Formula & Symmetry & Theory & Remark & E_form [eV per atom] \\
\hline
Ba2 I6 K1 Na1 & R3 & r²SCAN+rVV10 & - & -1.81 \\
Cs1 Na2 Sb1 & R3̄m & DFT (r2SCAN) & - & -0.55 \\
Mo1 S1 Se3 W1 & P3m1 & r²SCAN+rVV10 & - & -0.75 \\
Na2 Ni3 O6 & P1̄ & r²SCAN+U & - & -1.21 \\
Al4 As3 In1 N2 & I4̄m2 & PET-OMAD-S (machine-learned potential) & - & -0.44 \\
Ag1 I1 Mn14 S14 & I4̄ & hybrid DFT (HSE06) & - & -1.12 \\
Ba1 Cu2 S4 Ti1 & Pbcm & r²SCAN+rVV10 & - & -1.37 \\
Ca2La3 & R-3m & DFT (r2SCAN) & - & 0.02 \\
Ba1 Ca2 Ni4 Si4 Sr1 & I4mm & DFT-PBEsol & - & -0.55 \\
C3 Hf1 Ti2 & P3̄m1 & DFT (r2SCAN) & - & -0.97 \\
Hf4 N2 S1 Zn1 & P6̄m2 & hybrid DFT (HSE06) & doubtful: it includes the strain energy of another functional's geometry & -1.29 \\
VCr2Mn & Immm & DFT (r2SCAN) & - & -0.08 \\